Calculated properties

When Hg2Mo2O7 in P-1 is calculated with r2SCAN, the unit-cell volume (22 atoms) is 332.4 Å³ and the volume per atom is 15.11 Å³. We ran r²SCAN+rVV10 on PtAu2Te6 in P-31m and found that its volume of the conventional unit cell is 229.5 Å³ and its number of formula units Z is 1. We ran PET-OMAD-S (machine-learned potential) on Rb2IBr in P4/mmm and found that its unit cell volume is 178.6 Å³, its number of formula units Z is 1 and its volume per atom is 44.65 Å³. We ran PET-MAD-S 1.6+D3(BJ) (machine-learned potential) on SiC in Cmmm and found that its unit cell volume (8 atoms) is 114.1 Å³.